Cd2RhMg3 (space group P4/mmm)
functional: DFT (PBEsol)
unit cell volume: 109.5 Å³
number of formula units Z: 1
volume per atom: 18.25 Å³